compound, space group, functional, result, measured
orthorhombic Ru₂AlGe, "Pmma, #51", r²SCAN, ΔE_hull 6 meV/atom; crystal binding energy relative to isolated atoms 5.53 eV per atom; Fermi-level density of states 0.49 per eV per atom; bare Sommerfeld coefficient 4.64 mJ/(mol K²); ρ 9.37 g/cm3, -
monoclinic La₈Ru₃Rh₂, "C2/m, #12", r²SCAN, ΔE_hull 49 meV/atom; crystal binding energy relative to isolated atoms 5.13 eV per atom; Fermi-level density of states 0.33 per eV per atom; bare Sommerfeld coefficient 10.0 mJ/(mol K²); ρ 6.91 g/cm3, -
monoclinic NbO₂, "P2/c, #13", r²SCAN, ΔE_hull 78 meV/atom; Fermi-level density of states 0.18 per eV per atom; bare Sommerfeld coefficient 1.29 mJ/(mol K²); ρ 5.95 g/cm3, "NbO2 (I41/a): density = 5.9 g/cm³ (single crystal, 293 K)"
orthorhombic BaAu₁₀In₂, "Fmmm, #69", r²SCAN, ΔE_hull 60 meV/atom; crystal binding energy relative to isolated atoms 3.41 eV per atom; Fermi-level density of states 0.25 per eV per atom; bare Sommerfeld coefficient 7.7 mJ/(mol K²); ρ 14.49 g/cm3; formation energy E_f calculated with spin–orbit coupling (SOC) -0.244 eV per atom, -
Sc3Cu4Si2, P-62m, r²SCAN, ΔE_hull 3 meV/atom; crystal binding energy relative to isolated atoms 4.65 eV per atom; Fermi-level density of states 0.48 per eV per atom; bare Sommerfeld coefficient 10.17 mJ/(mol K²); ρ 5.33 g/cm3, -
orthorhombic Sr₃Au₄Sb₄, "Immm, #71", r²SCAN+rVV10, ΔE_hull 100 meV/atom; crystal binding energy relative to isolated atoms 3.66 eV per atom; Fermi-level density of states 0.29 per eV per atom; bare Sommerfeld coefficient 7.4 mJ/(mol K²); ρ 8.59 g/cm3; formation energy E_f calculated with spin–orbit coupling (SOC) -0.731 eV per atom, -
cubic CoIrCuSi, "F-43m, #216", r²SCAN, ΔE_hull 89 meV/atom; crystal binding energy relative to isolated atoms 5.38 eV per atom; Fermi-level density of states 0.27 per eV per atom; bare Sommerfeld coefficient 2.52 mJ/(mol K²); ρ 11.91 g/cm3; formation energy E_f calculated with spin–orbit coupling (SOC) -0.267 eV per atom, -
monoclinic Cu₃ReCl₂F₆, "C2/m, #12", r²SCAN+rVV10, ΔE_hull 35 meV/atom; crystal binding energy relative to isolated atoms 3.95 eV per atom; Fermi-level density of states 0.32 per eV per atom; bare Sommerfeld coefficient 9.1 mJ/(mol K²); ρ 5.27 g/cm3; formation energy E_f calculated with spin–orbit coupling (SOC) -1.586 eV per atom, -
orthorhombic Ac₄IrBr₅, "Immm, #71", r²SCAN+rVV10, ΔE_hull 55 meV/atom; crystal binding energy relative to isolated atoms 4.79 eV per atom; Fermi-level density of states 0.39 per eV per atom; bare Sommerfeld coefficient 9.1 mJ/(mol K²); ρ 7.18 g/cm3; formation energy E_f calculated with spin–orbit coupling (SOC) -1.741 eV per atom, -
SrRhZn3, C2/m, r²SCAN, ΔE_hull 7 meV/atom; crystal binding energy relative to isolated atoms 2.70 eV per atom; Fermi-level density of states 0.42 per eV per atom; bare Sommerfeld coefficient 5.00 mJ/(mol K²); ρ 6.26 g/cm3, -
tetragonal WRu₃, "I4/mmm, #139", r²SCAN, ΔE_hull 80 meV/atom; crystal binding energy relative to isolated atoms 6.69 eV per atom; Fermi-level density of states 0.80 per eV per atom; bare Sommerfeld coefficient 7.52 mJ/(mol K²); ρ 14.33 g/cm3; formation energy E_f calculated with spin–orbit coupling (SOC) 0.034 eV per atom, -
tetragonal ScPd₉Bi₂, "P4/mmm, #123", r²SCAN, ΔE_hull 11 meV/atom; crystal binding energy relative to isolated atoms 4.24 eV per atom; Fermi-level density of states 0.36 per eV per atom; bare Sommerfeld coefficient 10.3 mJ/(mol K²); ρ 11.78 g/cm3; formation energy E_f calculated with spin–orbit coupling (SOC) -0.408 eV per atom, -